First-principles data

| Formula | Symmetry | Functional | Average imaginary part of the interband relative permittivity (800–2500 nm) |
|---|---|---|---|
| NaPtIn5 | P4/mmm, tetragonal | r²SCAN | 47 |
| PtCu4Au | Pmmm | r²SCAN | 39 |
| CaRh2P2 | P-3m1 | r²SCAN | 16 |
| Ta2Pd9Cu | P4/mmm, tetragonal | r²SCAN | 28 |
| Sc2NiPd | P4/mmm, tetragonal | r²SCAN | 9.5 |
| ordered Zr0.5Ti0.5Al | P4/mmm, tetragonal | r²SCAN | 29 |
| Sc2Pd6Ga | R-3m, rhombohedral | r²SCAN | 24 |
| Pd5CuAs | P4/mmm, tetragonal | r²SCAN | 35 |
| Pd2CuIn | P4/mmm, tetragonal | r²SCAN | 50 |
| Sr2Rh2Ga | Immm, orthorhombic | r²SCAN | 19 |
| SrPdAu4In | I-4m2, tetragonal | r²SCAN | 37 |
| LaCo2B2 | I4/mmm, tetragonal | r²SCAN | 22 |
| Zr3Rh4 | R-3 | r²SCAN | 42 |
| RhBiSb | P21/c, monoclinic | r²SCAN | 35 |
| Pd2Pt2Cu | R-3m | r²SCAN | 71 |
| ScAu2 | I4/mmm, tetragonal | r²SCAN | 9.3 |